Task: estimate the r2SCAN+U result for MgNiMnF6 (Pna21) (remark: without scattering by spins).
Answer: κph,a (300 K, r2SCAN+U BTE) 5.73 W/(m K), b-axis κL at 300 K from the phonon BTE with r2SCAN+U 5.37 W/(m K), lattice thermal conductivity along the c axis at 300 K (BTE, r2SCAN+U) 4.14 W/(m K), largest eigenvalue of κ_lat (r2SCAN+U, phonon BTE, T = 300 K) 5.73 W/(m K) and average κL at 300 K without isotope scattering (r2SCAN+U, phonon BTE) 5.12 W/(m K)